Simulation summary

Task: estimate the PBE+D3(BJ) result for WSSe in P$\bar{3}$m1.
Answer: conventional cell volume (Z = 2) 111.7 Å³

Q: What does DFT-r2SCAN give for Co$_5$RuTaNb in Pmm2?
A: The cell volume is 97.58 Å³ and the number of atoms in the cell is 8.